NaBaZnSb (F$\bar{4}$3m) (with the lattice vectors of NaBaHgSb) was studied in HSE06, where its effective mass of electrons equals 0.21 m0.
Within SevenNet-0 (machine-learned potential), the Sb$_{B}$ defect in c-BP (1 out of 27) is found to have a substitution energy E$_{sub}$ of 3.1 eV.
Within r2SCAN+rVV10 with HSE06 band edges, a native chlorine interstitial (Clᵢ) in antifluorite K₂PtCl₆ (remark: further charges may be stable) is found to have a 0–0 transition energy for hole capture starting from charge state -1 of 1.82 eV, a Franck–Condon shift for hole capture at charge -1 of 0.91 eV, an emission peak energy for radiative hole capture in charge state -1 of 0.90 eV and an emission FWHM at 300 K for hole capture in charge state -1 of 0.51 eV.
La$_6$MnZnN$_2$ (I4/mmm) (-1.2% equibiaxial strain in (110)) was studied in HSE06, where its net magnetization equals 0.2 μB per atom.
Ce$_2$Fe$_{17}$N$_3$ (R$\bar{3}$m) was studied in r2SCAN, where its electronic DOS at the Fermi energy equals 0.48 per eV per atom.
Within r2SCAN, YNiSb (P63mc) is found to have an electron occupation of the 5p subshell per antimony atom of 3.8 and an occupied Sb 5p band center relative to the Fermi level of -3.86 eV.
CaCdSe2 (P4/mmm) (on the lattice of CaMgSe2) was studied in r2SCAN, where its density of states within about 0.2 eV of the Fermi energy equals 0.072 states/eV per atom.
Within r2SCAN+rVV10, BaPrAlSe$_4$ (P2$_1$/m) is found to have an E$_f$ of -1.9 eV atom⁻¹.